DFT results

[r²SCAN] alpha-zirconium sulphate: mean Zr on-site force constant = 344 N/m, mean S on-site force constant = 1242 N/m, mean O on-site force constant = 381 N/m
[r²SCAN] leonardsenite (MgAlF5·2H2O): mean Mg on-site force constant = 193 N/m, mean Al on-site force constant = 391 N/m, mean O on-site force constant = 605 N/m, mean H on-site force constant = 284 N/m, mean F on-site force constant = 152 N/m
[r²SCAN] BaSrTi2N4 (#99): mean Ba on-site force constant = 110 N/m, mean Sr on-site force constant = 80 N/m, mean Ti on-site force constant = 386 N/m, mean N on-site force constant = 197 N/m
[r²SCAN] wurtz-stannite Ag2MnSnS4: mean Ag on-site force constant = 45 N/m, mean Mn on-site force constant = 103 N/m, mean Sn on-site force constant = 217 N/m, mean S on-site force constant = 124 N/m